Computed values

Formula  Symmetry  Theory  Remark  Total magnetic moment [μB per formula unit]
Ni4Ta3CsSb2  P4/nmm, tetragonal  r²SCAN+rVV10  -  0.00
HfBaTe3  P6_3/mmc, hexagonal  r2SCAN meta-GGA  -  0.00
K2NiF4-type MnSr2O4  -  DFT (PBE)  -  0.00
In2CdS4  I-4, tetragonal  r²SCAN+rVV10  -  0.00
Heusler InCu2Tb  -  r²SCAN+rVV10  4f moments left out  0.00
Rh7Co  Fm-3m, cubic  WC  not the ground state  3.29
Tc3BaAs3  P6_3/m, hexagonal  r²SCAN+rVV10  -  0.00
Ga2CoMn5  Pmn2_1, orthorhombic  r2SCAN meta-GGA  -  0.00
MoBr2Cl2  C2/m, monoclinic  r²SCAN+SOC  other calculations of this phase find no net moment  1.00
FeMn4Ge3  P-31m, trigonal  r2SCAN meta-GGA  -  15.00
RhFe3  Pm-3m, cubic  r2SCAN meta-GGA  -  9.9
AuKPo  Pmma, orthorhombic  r²SCAN+rVV10  -  0.00
Ti3ZrC2  P-3m1, trigonal  revTPSS  -  0.00
FeNiMgO4  C2/m, monoclinic  r²SCAN+U  the magnetic order is undecided  4.95
Ga3Hg  Pm-3m, cubic  r²SCAN+rVV10  -  0.00
In2CuDyTe3  R3m, rhombohedral  r2SCAN meta-GGA  4f moments left out  0.00